Ce2O2Te (cerium oxytelluride) (I4/mmm)
functional: r2SCAN meta-GGA
magnetisation μ0M: 0.22 T